With LDA, we obtain for Bi2 Ge2 S5 (Cm) a conventional cell volume of 422.2 Å³ and a number of atoms in the cell of 18.